Formula  Symmetry  System  Theory  Calculated energy gap of the photodiode's absorbing layer [eV]
hafnium tungsten oxide HfW2O8  C2/c, No. 15  wavelength: 193, thickness: 1200, diameter: 40, bias: 3, gap: HSE06, bands: semilocal  HSE06, with r2SCAN's spin-orbit correction  4.40